DFT results

## SrSn6Bi2 (space group C2/m)
r²SCAN+rVV10 results
n(Sn 5s) per atom summed over filled states: 1.6
tin 5s band centre (filled states only, Fermi level at zero): -7.09 eV
n(Sn 5p) per atom summed over filled states: 2.6
tin 5p band centre (filled states only, Fermi level at zero): -3.00 eV
n(Bi 6s) per atom summed over filled states: 1.8
bismuth 6s band centre (filled states only, Fermi level at zero): -10.89 eV

## Al<sub>4</sub>NiSr (space group Cmcm)
DFT (r2SCAN) results
n(Ni 3d) per atom summed over filled states: 8.9
nickel 3d band centre (filled states only, Fermi level at zero): -2.33 eV
n(Al 3p) per atom summed over filled states: 2.3
aluminum 3p band centre (filled states only, Fermi level at zero): -2.90 eV

## CuF<sub>7</sub>IrNa<sub>2</sub> (space group Imma)
DFT (r2SCAN) results
n(Cu 3d) per atom summed over filled states: 9.1
occupied Cu 3d band center relative to the valence band maximum: -2.68 eV
n(Ir 5d) per atom summed over filled states: 6.9
occupied Ir 5d band center relative to the valence band maximum: -1.96 eV
n(F 2p) per atom summed over filled states: 5.7
occupied F 2p band center relative to the valence band maximum: -5.27 eV

## Na4ZnP6O18·6H2O (space group P-1)
DFT (r2SCAN) results
n(Zn 3d) per atom summed over filled states: 10
occupied Zn 3d band center relative to the valence band maximum: -3.13 eV
n(H 1s) per atom summed over filled states: 0.4
occupied H 1s band center relative to the valence band maximum: -6.09 eV
n(P 3p) per atom summed over filled states: 1.1
occupied P 3p band center relative to the valence band maximum: -5.48 eV

## Hf2W2C3 (space group C2/m)
DFT (r2SCAN) results
n(Hf 5d) per atom summed over filled states: 2.9
n(W 5d) per atom summed over filled states: 4.8
tungsten 5d band centre (filled states only, Fermi level at zero): -3.79 eV
n(C 2p) per atom summed over filled states: 3.3
carbon 2p band centre (filled states only, Fermi level at zero): -4.72 eV

## Ba2RhPt3Sn4 (space group P-4m2)
DFT (r2SCAN) results
n(Sn 5s) per atom summed over filled states: 1.5
tin 5s band centre (filled states only, Fermi level at zero): -7.57 eV
n(Sn 5p) per atom summed over filled states: 2.8
tin 5p band centre (filled states only, Fermi level at zero): -3.08 eV

## C<sub>40</sub>H<sub>24</sub>S<sub>2</sub> (space group P-1)
r²SCAN+rVV10 results
n(C 2p) per atom summed over filled states: 3.1
occupied C 2p band center relative to the valence band maximum: -5.82 eV
n(H 1s) per atom summed over filled states: 0.7
occupied H 1s band center relative to the valence band maximum: -6.54 eV
n(S 3p) per atom summed over filled states: 3.9
occupied S 3p band center relative to the valence band maximum: -4.22 eV

## CsSe<sub>4</sub>SrV (space group P2<sub>1</sub>/m)
r²SCAN+rVV10 results
n(Cs 5p) per atom summed over filled states: 6.0
occupied Cs 5p band center relative to the valence band maximum: -7.84 eV
n(V 3d) per atom summed over filled states: 3.8
occupied V 3d band center relative to the valence band maximum: -2.26 eV
n(Se 4p) per atom summed over filled states: 4.8
occupied Se 4p band center relative to the valence band maximum: -1.90 eV

## BaF<sub>7</sub>Sb (space group P2<sub>1</sub>/c)
DFT (r2SCAN) results
n(F 2p) per atom summed over filled states: 5.6
occupied F 2p band center relative to the valence band maximum: -3.35 eV

## NSc<sub>2</sub> (space group R-3m)
DFT (r2SCAN) results
n(Sc 3d) per atom summed over filled states: 1.7
scandium 3d band centre (filled states only, Fermi level at zero): -2.20 eV
n(N 2p) per atom summed over filled states: 4.2
nitrogen 2p band centre (filled states only, Fermi level at zero): -4.35 eV

## Cu<sub>2</sub>S<sub>4</sub>TaTl (space group Ama2)
DFT (r2SCAN) results
n(Tl 6s) per atom summed over filled states: 2.0
occupied Tl 6s band center relative to the valence band maximum: -4.87 eV
n(Tl 6p) per atom summed over filled states: 0.7
n(Cu 3d) per atom summed over filled states: 9.7
occupied Cu 3d band center relative to the valence band maximum: -2.13 eV
n(Ta 5d) per atom summed over filled states: 3.9

## Ca2RhCuN (space group P4/mmm)
DFT (r2SCAN) results
n(Rh 4d) per atom summed over filled states: 8.1
rhodium 4d band centre (filled states only, Fermi level at zero): -2.77 eV
n(Cu 3d) per atom summed over filled states: 9.9
copper 3d band centre (filled states only, Fermi level at zero): -2.50 eV
n(N 2p) per atom summed over filled states: 4.4
nitrogen 2p band centre (filled states only, Fermi level at zero): -4.52 eV

## C<sub>4</sub>H<sub>5</sub>BK<sub>2</sub>O<sub>7</sub> (space group P2<sub>1</sub>2<sub>1</sub>2<sub>1</sub>)
r²SCAN+rVV10 results
n(C 2p) per atom summed over filled states: 2.4
occupied C 2p band center relative to the valence band maximum: -4.74 eV
n(O 2p) per atom summed over filled states: 4.9
occupied O 2p band center relative to the valence band maximum: -2.99 eV

## LaMgInGe2 (space group P3m1)
DFT (r2SCAN) results
n(In 5p) per atom summed over filled states: 2.0
occupied In 5p band center relative to the valence band maximum: -3.94 eV
n(Ge 4s) per atom summed over filled states: 1.4
occupied Ge 4s band center relative to the valence band maximum: -8.53 eV
n(Ge 4p) per atom summed over filled states: 3.3
occupied Ge 4p band center relative to the valence band maximum: -2.34 eV

## AuCsTe (space group Pmma)
r²SCAN+rVV10 results
n(Cs 5p) per atom summed over filled states: 6.0
occupied Cs 5p band center relative to the valence band maximum: -8.78 eV
n(Au 5d) per atom summed over filled states: 9.8
occupied Au 5d band center relative to the valence band maximum: -3.65 eV
n(Te 5s) per atom summed over filled states: 1.8
occupied Te 5s band center relative to the valence band maximum: -10.78 eV

## HfTiW14 (space group Cmmm)
DFT (r2SCAN) results
n(Hf 5d) per atom summed over filled states: 3.3
hafnium 5d band centre (filled states only, Fermi level at zero): -2.25 eV
n(Ti 3d) per atom summed over filled states: 2.9
titanium 3d band centre (filled states only, Fermi level at zero): -1.60 eV
n(W 5d) per atom summed over filled states: 4.9
tungsten 5d band centre (filled states only, Fermi level at zero): -2.74 eV

## Yb4As3 (space group I-43d)
r²SCAN+rVV10 results
n(Yb 5d) per atom summed over filled states: 1.7
n(Yb 4f) per atom summed over filled states: 13.7
ytterbium 4f band centre (filled states only, Fermi level at zero): -0.48 eV
n(As 4s) per atom summed over filled states: 1.3
arsenic 4s band centre (filled states only, Fermi level at zero): -10.74 eV
n(As 4p) per atom summed over filled states: 3.8

## Ca2Ag2USe6 (space group C2/m)
r²SCAN+rVV10 results
n(Ag 4d) per atom summed over filled states: 9.8
occupied Ag 4d band center relative to the valence band maximum: -3.70 eV
n(U 6d) per atom summed over filled states: 2.9
n(U 5f) per atom summed over filled states: 2.8
occupied U 5f band center relative to the valence band maximum: -1.34 eV
n(Se 4p) per atom summed over filled states: 4.7

## Fe<sub>2</sub>Sn<sub>3</sub> (space group P-4c2)
DFT (r2SCAN) results
n(Fe 3d) per atom summed over filled states: 6.9
iron 3d band centre (filled states only, Fermi level at zero): -2.55 eV
n(Sn 5s) per atom summed over filled states: 1.5
tin 5s band centre (filled states only, Fermi level at zero): -7.46 eV
n(Sn 5p) per atom summed over filled states: 2.7
tin 5p band centre (filled states only, Fermi level at zero): -3.57 eV

## C<sub>5</sub>H<sub>8</sub>N<sub>2</sub>O<sub>4</sub>S (space group P2<sub>1</sub>/c)
r²SCAN+rVV10 results
n(C 2p) per atom summed over filled states: 2.8
occupied C 2p band center relative to the valence band maximum: -5.27 eV
n(H 1s) per atom summed over filled states: 0.6
occupied H 1s band center relative to the valence band maximum: -7.01 eV
n(O 2p) per atom summed over filled states: 4.9
occupied O 2p band center relative to the valence band maximum: -3.62 eV

## Y2Sc3Pd2 (space group C2/m)
DFT (r2SCAN) results
n(Y 4d) per atom summed over filled states: 2.1
yttrium 4d band centre (filled states only, Fermi level at zero): -1.35 eV
n(Sc 3d) per atom summed over filled states: 1.7
scandium 3d band centre (filled states only, Fermi level at zero): -1.46 eV
n(Pd 4d) per atom summed over filled states: 9.3
palladium 4d band centre (filled states only, Fermi level at zero): -3.74 eV

## AlMnNbRu (space group F-43m)
DFT (r2SCAN) results
n(Al 3p) per atom summed over filled states: 2.4
aluminum 3p band centre (filled states only, Fermi level at zero): -3.43 eV

## CaCuGaLa (space group F-43m)
DFT (r2SCAN) results
n(La 5d) per atom summed over filled states: 2.5
lanthanum 5d band centre (filled states only, Fermi level at zero): -1.75 eV
n(La 4f) per atom summed over filled states: 0.2
lanthanum 4f band centre (filled states only, Fermi level at zero): -1.06 eV
n(Cu 3d) per atom summed over filled states: 9.8
copper 3d band centre (filled states only, Fermi level at zero): -2.62 eV

## PtGeS (space group Pca21)
DFT (r2SCAN) results
n(Pt 5d) per atom summed over filled states: 8.7
occupied Pt 5d band center relative to the valence band maximum: -3.52 eV
n(Ge 4s) per atom summed over filled states: 1.5
occupied Ge 4s band center relative to the valence band maximum: -8.22 eV
n(Ge 4p) per atom summed over filled states: 2.5
occupied Ge 4p band center relative to the valence band maximum: -3.53 eV

## GeSnTe<sub>2</sub> (space group R3m)
r²SCAN+rVV10 results
n(Sn 5s) per atom summed over filled states: 1.9
occupied Sn 5s band center relative to the valence band maximum: -6.66 eV
n(Sn 5p) per atom summed over filled states: 2.0
n(Ge 4s) per atom summed over filled states: 1.9
occupied Ge 4s band center relative to the valence band maximum: -7.72 eV
n(Ge 4p) per atom summed over filled states: 2.2

## BiRb<sub>3</sub>Sc<sub>2</sub>Se<sub>6</sub> (space group C2/m)
r²SCAN+rVV10 results
n(Se 4p) per atom summed over filled states: 4.9
occupied Se 4p band center relative to the valence band maximum: -1.72 eV

## Rb<sub>2</sub>TaTe<sub>3</sub> (space group P-1)
r²SCAN+rVV10 results
n(Rb 4p) per atom summed over filled states: 6.0
occupied Rb 4p band center relative to the valence band maximum: -11.49 eV
n(Ta 5d) per atom summed over filled states: 3.9
occupied Ta 5d band center relative to the valence band maximum: -2.17 eV
n(Te 5s) per atom summed over filled states: 1.8
occupied Te 5s band center relative to the valence band maximum: -10.63 eV

## LaPdPtZn<sub>2</sub> (space group Imm2)
DFT (r2SCAN) results
n(La 5d) per atom summed over filled states: 2.3
lanthanum 5d band centre (filled states only, Fermi level at zero): -2.75 eV
n(La 4f) per atom summed over filled states: 0.2
lanthanum 4f band centre (filled states only, Fermi level at zero): -2.21 eV
n(Pd 4d) per atom summed over filled states: 9.5
palladium 4d band centre (filled states only, Fermi level at zero): -2.90 eV

## C<sub>2</sub>H<sub>9</sub>NO<sub>6</sub>P<sub>2</sub> (space group P-1)
r²SCAN+rVV10 results
n(O 2p) per atom summed over filled states: 5.0
occupied O 2p band center relative to the valence band maximum: -2.70 eV
n(N 2p) per atom summed over filled states: 3.9
occupied N 2p band center relative to the valence band maximum: -6.85 eV

## C<sub>13</sub>H<sub>14</sub>O<sub>3</sub>S<sub>2</sub> (space group P2<sub>1</sub>)
r²SCAN+rVV10 results
n(S 3p) per atom summed over filled states: 2.6
occupied S 3p band center relative to the valence band maximum: -4.28 eV

## MoPa<sub>2</sub>Si<sub>2</sub> (space group P4/mbm)
DFT (r2SCAN) results
n(Pa 6d) per atom summed over filled states: 3.2
protactinium 6d band centre (filled states only, Fermi level at zero): -2.80 eV
n(Pa 5f) per atom summed over filled states: 1.6
protactinium 5f band centre (filled states only, Fermi level at zero): -1.22 eV
n(Mo 4d) per atom summed over filled states: 5.2
molybdenum 4d band centre (filled states only, Fermi level at zero): -1.73 eV

## GeMgNa<sub>2</sub>S<sub>4</sub> (space group I-4)
DFT (r2SCAN) results
n(Ge 4s) per atom summed over filled states: 1.2
occupied Ge 4s band center relative to the valence band maximum: -9.39 eV
n(Ge 4p) per atom summed over filled states: 2.2
n(S 3p) per atom summed over filled states: 5.0
occupied S 3p band center relative to the valence band maximum: -1.36 eV